formula  symmetry  system  theory  remark  result
Hf4C2BiSb  P-6m2, no. 187  -  DFT (r2SCAN)  -  principal component of the electric field gradient at the carbon site 0.10 ×10²¹ V/m²; η_Q(C) 0.00; principal component of the electric field gradient at the bismuth site -44.2 ×10²¹ V/m²; η_Q(Bi) 0.00; unsigned quadrupole coupling constant (QCC) of Bi 451 MHz; Bi NQR frequency ν_NQR (highest line) 75.1 MHz
Ca3SiO  Imma  O vacancy  DD-RSH-CAM  further charges may be stable  donor level (+1/0) above E_v 0.05 eV; donor level (+1/0) below E_c 0.45 eV
magnesium calcium oxide MgCa3O4  Cmmm, no. 65  -  DFT (r2SCAN)  -  calculated E_g (direct) 4.519 eV
Ag2ZnSiS4  Pmn21  +2% biaxial strain in the (001) plane  DFT (PBEsol)  doubtful  mean clamped-ion dielectric constant 6.750; mean long-wavelength refractive index 2.598
MgSeO4 (magnesium selenate)  Cmcm, no. 63  Li at the Mg position  r2SCAN with HSE06 band edges  further charges may be stable  E_ZPL (electron capture, initial charge 0) 3.69 eV; reorganization energy for electron capture by the q = 0 defect 1.27 eV; mean phonon energy E_ph for capture of an electron by the 0 charge state 78 meV; lower bound on the HR factor for electron capture at charge 0 16.3; classical ΔE_b for nonradiative electron capture at charge 0 1.15 eV; luminescence peak if a centre of charge 0 captures an electron radiatively 2.42 eV
Al3AsSb2 (100)  I-4m2, no. 119  10.6 Å film  r2SCAN+rVV10  -  E_surf 0.8 J/m²
Rb2SeCl6  Fm-3m, no. 225  holes in the valence band  HSE06+SOC  -  thermoelectric power (TEP) at 300 K with doping of 1e+18 per cubic centimetre 722 μV/K; thermoelectric power (TEP) at 300 K with doping of 1e+19 per cubic centimetre 523 μV/K; thermoelectric power (TEP) at 300 K with doping of 1e+20 per cubic centimetre 324 μV/K; thermoelectric power (TEP) at 300 K with doping of 1e+21 per cubic centimetre 120 μV/K
NaCa3RuO6  R-3c  at 300 K  DFT (r2SCAN)  -  phonon frequency below which 50% of the heat is carried 79 1/cm; phonon frequency below which 90% of the heat is carried 220 1/cm
calcium platinum germanide Ca2Pt2Ge3  Cmcm, no. 63  -  DFT (r2SCAN)  -  nearest-neighbour Ge–Ge distance 2.43 Å; d_NN(Pt–Ge) 2.49 Å; d_NN(Ca–Ge) 2.95 Å
hafnium molybdenum silicide HfMoSi  Pnma, no. 62  -  DFT (r2SCAN)  -  highest lattice vibrational frequency 417 1/cm; mean vibrational frequency 229 1/cm; Debye temperature θ_D from the average phonon frequency 439 K; largest gap in the vibrational density of states (VDOS) 102 1/cm; energy of zero-point lattice vibrations 42.5 meV per atom; constant-volume specific heat capacity at 298 K 0.220 J/(g K)
BeZn2STe2  P63mc, no. 186  -1.5% biaxial strain in the (11-20) plane  DFT (r2SCAN)  -  minimum optical phonon frequency ω_min at the Γ point (imaginary modes negative) 29.48 1/cm
Ti6VSn  Amm2  -  DFT (r2SCAN)  -  magnetization 0.098 T; DOS spin polarization at E_F 34 %
Y-Au-Ag-Ga compound YAu2AgGa2  P-3m1, no. 164  -  MACE-MPA-0 (machine-learned potential)  -  minimum optical phonon frequency ω_min at the Γ point (imaginary modes negative) 42.30 1/cm
barium zinc zirconium nitride BaZnZr2N4  Cmcm, no. 63  -  DFT (r2SCAN)  -  principal component of the electric field gradient at the barium site 9.35 ×10²¹ V/m²; η_Q(Ba) 0.95; unsigned quadrupole coupling constant (QCC) of Ba 53.4 MHz; Ba NQR frequency ν_NQR (highest line) 30.4 MHz; principal component of the electric field gradient at the zinc site -4.32 ×10²¹ V/m²; η_Q(Zn) 0.91
C6H7Cl2N  P-1, no. 2  -  hybrid DFT (HSE06)  -  calculated band-gap energy 3.8 eV
sodium nickel fluoride Na2NiF5  C2/c, no. 15  -  r2SCAN+U  -  unsigned quadrupole coupling constant (QCC) of Ni 38.7 MHz; Ni NQR frequency ν_NQR (highest line) 19.4 MHz